Within SevenNet-l3i5+D3(BJ) (machine-learned potential), KMg2BO3Cl2 [R32] is found to have a unit cell volume (hexagonal axes) of 572.3 Å³, a number of formula units Z of 3 and a volume per atom of 21.20 Å³. tetragonal SrTaIr [P4/nmm, tetragonal] was studied in HSE12s, where its unit cell volume equals 155.3 Å³ and its number of formula units Z equals 2. Within r²SCAN, tetragonal Lu2Nb3N [P4/nmm, tetragonal] is found to have a unit cell volume (Z = 4) of 433.4 Å³ and a volume per atom of 18.06 Å³. Within PET-OMat-S (machine-learned potential), trigonal Ge3Sn4 [P-3m1, trigonal] is found to have a unit cell volume (7 atoms) of 180.5 Å³ and a volume per atom of 25.78 Å³. CdHgSeTe [R3m] was studied in LDA, where its unit cell volume (hexagonal axes, 12 atoms) equals 361.7 Å³ and its volume per atom equals 30.14 Å³. LiIrS2 [P-3m1] was studied in rev-vdW-DF2, where its unit cell volume equals 63.59 Å³ and its number of atoms in the cell equals 4. Within CAM-B3LYP, rhombohedral AsNi2GaO6 [R3, rhombohedral] is found to have a unit cell volume (hexagonal axes, Z = 3) of 286.5 Å³ and a volume per atom of 9.550 Å³. tetragonal TiNi4Al5 [P4/mmm, tetragonal] was studied in MACE-MPA-0 (machine-learned potential), where its unit cell volume equals 128.2 Å³ and its number of atoms in the cell equals 10. Within rev-vdW-DF2, rhombohedral GeBi2Te4 [R3m, rhombohedral] is found to have a unit cell volume (hexagonal axes, 21 atoms) of 684.1 Å³. Within r²SCAN, Z phase (TaCrN) is found to have a unit cell volume of 66.29 Å³, a number of atoms in the cell of 6 and a volume per atom of 11.05 Å³. hexagonal tungsten silicide [P6222, hexagonal] was studied in r²SCAN, where its unit cell volume equals 120.2 Å³ and its number of formula units Z equals 3. Within PBEsol, tetragonal Ni11CuSn2Te4 [P4mm, tetragonal] is found to have a unit cell volume of 270.0 Å³ and a number of atoms in the cell of 18. cubic Ni3Sb [Pm-3m, cubic] was studied in TPSS, where its unit cell volume (4 atoms) equals 50.28 Å³. orthorhombic TiMo [Imma, orthorhombic] was studied in PBEsol, where its unit cell volume equals 124.2 Å³ and its number of atoms in the cell equals 8. monoclinic Al10Ga2C3 [C2, monoclinic] was studied in SevenNet-l3i5 (machine-learned potential), where its unit cell volume (Z = 2) equals 583.8 Å³. open-framework elemental silicon (Si24) was studied in spline MEAM (force field), where its unit cell volume (24 atoms) equals 504.3 Å³. Within r²SCAN, trigonal Ti2RuAl3 [P3m1, trigonal] is found to have a unit cell volume of 95.14 Å³ and a number of formula units Z of 1. rhombohedral Sr3Mn2O6 [R-3c, rhombohedral] was studied in PBE+U, where its unit cell volume (hexagonal axes, 66 atoms) equals 907.5 Å³. hexagonal Pr2Mn3Cu9As7 [P-6, hexagonal] was studied in r²SCAN, where its unit cell volume (Z = 1) equals 338.7 Å³. Within LDA, Hf2Ta3 [C2/m] is found to have a unit cell volume of 185.5 Å³ and a number of atoms in the cell of 10. Within PBEsol, tetragonal TaCo2Al [P4/mmm, tetragonal] is found to have a unit cell volume (Z = 1) of 49.89 Å³. Within LDA, ferroelectric tin hexathiohypodiphosphate is found to have a unit cell volume of 422.0 Å³ and a number of formula units Z of 2. Within PBEsol, LaTiP2 [R-3m] is found to have a unit cell volume (hexagonal axes, 12 atoms) of 238.7 Å³. tetragonal NdRuAsO [P4/nmm, tetragonal] was studied in PET-OMat-S (machine-learned potential), where its unit cell volume equals 141.8 Å³ and its number of formula units Z equals 2. cubic CoPd [Pm-3m, cubic] was studied in PW91, where its unit cell volume (2 atoms) equals 27.04 Å³. TiZr2N [Immm] was studied in PBEsol, where its unit cell volume (8 atoms) equals 131.7 Å³. Within PBEsol, tetragonal Ba4ZrTiSn2O12 [I4/mmm, tetragonal] is found to have a unit cell volume (40 atoms) of 550.9 Å³. Within PBEsol, monoclinic CuAg2NbS3Te [Cc, monoclinic] is found to have a unit cell volume (32 atoms) of 791.5 Å³ and a volume per atom of 24.74 Å³. Within SOGGA, trigonal HfZrC2 [P-3m1, trigonal] is found to have a unit cell volume of 198.2 Å³ and a number of formula units Z of 4. tetragonal RbMnSb [P4/nmm, tetragonal] was studied in r²SCAN+rVV10, where its unit cell volume equals 187.4 Å³ and its number of formula units Z equals 2. Within PET-OMat-S (machine-learned potential), spinel cadmium indium selenide is found to have a unit cell volume (56 atoms) of 1554 Å³ and a volume per atom of 27.74 Å³. cubic TiIn7 [Fm-3m, cubic] was studied in r²SCAN, where its unit cell volume (Z = 4) equals 753.2 Å³.